Calculated properties

With r2SCAN+rVV10 with HSE06 band edges, we obtain for I-42m Ag2BaGeS4(100) on P63/mmc InSe(0001) a valence offset (film less substrate) of 0.347 eV and a conduction offset (film less substrate) of 0.852 eV.
With r2SCAN+rVV10 with HSE06 band edges, we obtain for BiSe₂(10-1) on CaAgP(10-10) a valence offset (film less substrate) of -0.964 eV and a conduction offset (film less substrate) of -0.162 eV.
Calculations on ZnV₂O₆(10-1) on ZnCO₃(10-14) with r2SCAN+rVV10 with HSE06 band edges yield a valence offset (film less substrate) of -0.08 eV and a conduction offset (film less substrate) of -2.33 eV.
With r2SCAN+rVV10 with HSE06 band edges, we obtain for La₂Zr₂O₇(110) on cubic GaN(110) a valence offset (film less substrate) of -1.26 eV and a conduction offset (film less substrate) of 1.29 eV.
With r2SCAN+rVV10 with HSE06 band edges, we obtain for R-3m KPrS2(10-14) on P2/c ScTaO4(110) (remark: 4f levels left out) a valence offset (film less substrate) of 2.31 eV and a conduction offset (film less substrate) of -0.41 eV.
With r2SCAN+rVV10 with HSE06 band edges, we obtain for hexagonal GaN(11-20) on Ca₃Ti₂O₇(110), lattice match 3 a valence offset (film less substrate) of 1.35 eV and a conduction offset (film less substrate) of 0.520 eV.
With r2SCAN+rVV10 with HSE06 band edges, we obtain for Fm-3m BaTe(100) on Fm-3m NaF(100), fit 2 a valence offset (film less substrate) of 4.99 eV and a conduction offset (film less substrate) of -1.81 eV.
Calculations on MoO₃(100) on CdTe(110) with r2SCAN+rVV10 with HSE06 band edges yield a valence offset (film less substrate) of -3.24 eV and a conduction offset (film less substrate) of -1.33 eV.
Calculations on Pm-3m RbGeI3(100) on Fm-3m SrS(100) with r2SCAN+rVV10 with HSE06 band edges yield a valence offset (film less substrate) of 1.99 eV and a conduction offset (film less substrate) of -1.06 eV.
With r2SCAN+rVV10 with HSE06 band edges, we obtain for SrSiO₃(11-1) on NaYS₂(10-11) a valence offset (film less substrate) of -1.99 eV and a conduction offset (film less substrate) of 1.29 eV.
Calculations on PbSe(111) on TeO₂(110) with r2SCAN+rVV10 with HSE06 band edges yield a valence offset (film less substrate) of 2.25 eV.
Calculations on P-4m2 AlInP2(100) [zincblende (110)] on P63/mmc BN(0001) with r2SCAN+rVV10 with HSE06 band edges yield a valence offset (film less substrate) of 1.22 eV and a conduction offset (film less substrate) of -2.11 eV.
Calculations on CaMg₂Bi₂(0001) on BaAgSb(0001) with r2SCAN+rVV10 with HSE06 band edges yield a valence offset (film less substrate) of 0.0350 eV and a conduction offset (film less substrate) of 0.250 eV.
With r2SCAN+rVV10 with HSE06 band edges, we obtain for Ba₃As₂O₈(0001) on ZnGa₂O₄(111) a valence offset (film less substrate) of -1.40 eV and a conduction offset (film less substrate) of 0.452 eV.
With r2SCAN+rVV10 with HSE06 band edges, we obtain for F-43m CdTe(110) on P42/mmc PtS(110) a valence offset (film less substrate) of 0.171 eV and a conduction offset (film less substrate) of -0.104 eV.
With r2SCAN+rVV10 with HSE06 band edges, we obtain for NaF(100) on AlInP₂(100) [zincblende (110)], lattice match 2 a valence offset (film less substrate) of -5.03 eV and a conduction offset (film less substrate) of 1.62 eV.
With r2SCAN+rVV10 with HSE06 band edges, we obtain for F-43m AlSb(110) on Cmc21 K2Se3(100) a valence offset (film less substrate) of 1.40 eV and a conduction offset (film less substrate) of 1.47 eV.
With r2SCAN+rVV10 with HSE06 band edges, we obtain for TiCoSb(110) on cubic CdS(110) a valence offset (film less substrate) of 1.35 eV and a conduction offset (film less substrate) of 0.645 eV.
Calculations on Ge₂Sb₂Te₅(0001) on Rb₂TeCl₆(111) with r2SCAN+rVV10 with HSE06 band edges yield a valence offset (film less substrate) of 2.10 eV and a conduction offset (film less substrate) of -0.644 eV.
Calculations on InGaSb₂(100) [zincblende (110)] on CuAlSe₂(110) with r2SCAN+rVV10 with HSE06 band edges yield a valence offset (film less substrate) of 1.13 eV and a conduction offset (film less substrate) of -1.07 eV.
With r2SCAN+rVV10 with HSE06 band edges, we obtain for LiZnP(110) on CaO(100) a valence offset (film less substrate) of 2.36 eV and a conduction offset (film less substrate) of -1.10 eV.
With r2SCAN+rVV10 with HSE06 band edges, we obtain for F-43m GaN(110) on P63/mmc LiO(11-20) a valence offset (film less substrate) of 1.73 eV and a conduction offset (film less substrate) of 0.371 eV.
With r2SCAN+rVV10 with HSE06 band edges, we obtain for SrZn₂As₂(0001) on Ac₂O₃(0001) a valence offset (film less substrate) of 3.13 eV and a conduction offset (film less substrate) of -0.67 eV.
With r2SCAN+rVV10 with HSE06 band edges, we obtain for F-43m InP(110) on I-42m Cu2CdGeTe4(001) a valence offset (film less substrate) of -0.89 eV and a conduction offset (film less substrate) of -0.03 eV.
Calculations on Pnma SrCO3(001) on C2/m NiPS3(001) with r2SCAN+rVV10 with HSE06 band edges yield a valence offset (film less substrate) of 0.801 eV and a conduction offset (film less substrate) of 4.21 eV.
Calculations on ZnSnP₂(110) on AlGaAs₂(112) [zincblende (110)], lattice match 3 with hybrid DFT (HSE06) (remark: not checked against measurements) yield a valence offset (film less substrate) of -0.08 eV and a conduction offset (film less substrate) of -0.12 eV.
With r2SCAN+rVV10 with HSE06 band edges, we obtain for SrSi₆N₈(010) on RuAl₂(001) a valence offset (film less substrate) of -1.68 eV and a conduction offset (film less substrate) of 2.17 eV.
Calculations on K₂O(110) on MgO(100) with r2SCAN+rVV10 with HSE06 band edges yield a valence offset (film less substrate) of 1.55 eV and a conduction offset (film less substrate) of -1.92 eV.
With r2SCAN+rVV10 with HSE06 band edges, we obtain for Fm-3m ZrO2(111) on P-1 In4Sn3O12(01-1) a valence offset (film less substrate) of 0.358 eV and a conduction offset (film less substrate) of 2.57 eV.
With r2SCAN+rVV10 with HSE06 band edges, we obtain for InGaAs₂(112) [zincblende (110)] on BeTe(110) (remark: not checked against measurements) a valence offset (film less substrate) of 0.43 eV and a conduction offset (film less substrate) of -1.40 eV.
With r2SCAN+rVV10 with dielectric-dependent hybrid r2SCAN band edges, we obtain for CdSiAs₂(101) on CdSnP₂(101) (remark: not checked against measurements) a valence offset (film less substrate) of 0.19 eV and a conduction offset (film less substrate) of 0.44 eV.
Calculations on ZnSnSb₂(100) on InSb(100), lattice match 2 with hybrid DFT (HSE06) (remark: not checked against measurements) yield a valence offset (film less substrate) of 0.10 eV and a conduction offset (film less substrate) of 0.37 eV.